{"formula": "Li2FeO3", "sg": "C2/c", "xc": "r2SCAN+U", "energy by which FM order is favored over the best competing order [meV per magnetic atom]": -11}
{"formula": "Ni2Fe4Y3Ge3Si3", "sg": "Imm2", "xc": "DFT (r2SCAN)", "energy by which FM order is favored over the best competing order [meV per magnetic atom]": -13}
{"formula": "intermetallic Fe2Ir", "sg": "I4/mmm", "xc": "DFT (r2SCAN)", "energy by which FM order is favored over the best competing order [meV per magnetic atom]": 61}
{"formula": "MnCo3N", "sg": "Pm-3m", "xc": "DFT (r2SCAN)", "energy by which FM order is favored over the best competing order [meV per magnetic atom]": 214}
{"formula": "chromium titanium fluoride CrTiF7", "sg": "Imma", "xc": "r2SCAN+U", "energy by which FM order is favored over the best competing order [meV per magnetic atom]": -4}
{"formula": "NiTcF6", "sg": "R-3", "xc": "r2SCAN+U", "energy by which FM order is favored over the best competing order [meV per magnetic atom]": -25}
{"formula": "rubidium iron fluoride RbFe2F7", "sg": "Pmc21", "xc": "r2SCAN+U", "energy by which FM order is favored over the best competing order [meV per magnetic atom]": -109.2}
{"formula": "lithium iron nitride Li3FeN2", "sg": "Cm", "xc": "DFT (r2SCAN)", "energy by which FM order is favored over the best competing order [meV per magnetic atom]": -582}
{"formula": "barium iron tin oxide Ba2FeSnO6", "sg": "I4mm", "xc": "DFT (r2SCAN)", "energy by which FM order is favored over the best competing order [meV per magnetic atom]": 7}
{"formula": "technetium manganese boride Tc2MnB3", "sg": "Cmcm", "xc": "DFT (r2SCAN)", "energy by which FM order is favored over the best competing order [meV per magnetic atom]": -4.8}
{"formula": "intermetallic Ce2In4GaBi", "sg": "I4/mmm", "xc": "DFT (r2SCAN)", "energy by which FM order is favored over the best competing order [meV per magnetic atom]": -1}
{"formula": "intermetallic EuRuGa2", "sg": "Cmcm", "xc": "DFT (r2SCAN)", "energy by which FM order is favored over the best competing order [meV per magnetic atom]": 6}
{"formula": "CrF2", "sg": "Cmce", "xc": "r2SCAN+U", "energy by which FM order is favored over the best competing order [meV per magnetic atom]": -107.6}
{"formula": "intermetallic UNiGa2", "sg": "Cmcm", "xc": "DFT (r2SCAN)", "energy by which FM order is favored over the best competing order [meV per magnetic atom]": -19}
{"formula": "cesium cobalt iron oxide Cs3Co2Fe2O8", "sg": "P1", "xc": "r2SCAN+U", "energy by which FM order is favored over the best competing order [meV per magnetic atom]": -466}
{"formula": "sodium iron oxide Na2FeO4", "sg": "Cmcm", "xc": "DFT (r2SCAN)", "energy by which FM order is favored over the best competing order [meV per magnetic atom]": -7}